First-principles data

With r²SCAN+rVV10 with HSE06 band edges, we obtain for nitrogen incorporated on the selenium sublattice (NSe) in monoclinic Cd₃Te₂Se in Cc, no. 9 (defect formation energy minimized over growth conditions) a charge-state 0 formation energy (EF at the VB maximum) of 3.43 eV and a charge-state -1 formation energy (EF at the VB maximum) of 3.48 eV. With r²SCAN with HSE06 band edges, we obtain for dysprosium incorporated on the calcium sublattice (Dy_Ca) in monoclinic calcium pyrovanadate (Ca₂V₂O₇) in C2/m, no. 12 (defect formation energy minimized over growth conditions) (remark: further charges may be stable) a charge-state +1 formation energy (EF at the VB maximum) of -3.06 eV and a charge-state 0 formation energy (EF at the VB maximum) of 0.67 eV.